Computed values

1. AlBi3Pd12 (P4/mmm): DFT (r2SCAN) interband part of Im ε(ω) at a photon energy of 3 eV 12, interband part of Im ε(ω) at a photon energy of 5 eV 7.0
2. Ag2AuBi (P4/mmm): DFT (r2SCAN) interband part of Im ε(ω) at a photon energy of 0.5 eV 18, interband part of Im ε(ω) at a photon energy of 0.75 eV 17, interband part of Im ε(ω) at a photon energy of 1 eV 24, interband part of Im ε(ω) at a photon energy of 1.25 eV 27, interband part of Im ε(ω) at a photon energy of 1.5 eV 22, interband part of Im ε(ω) at a photon energy of 2 eV 14
3. La6In2CO (Fm-3m): DFT (r2SCAN) interband part of Im ε(ω) at a photon energy of 3 eV 8.2, interband part of Im ε(ω) at a photon energy of 5 eV 6.5
4. SrCu4In2 (I4/mcm): DFT (r2SCAN) interband part of Im ε(ω) at a photon energy of 3 eV 11, interband part of Im ε(ω) at a photon energy of 5 eV 4.8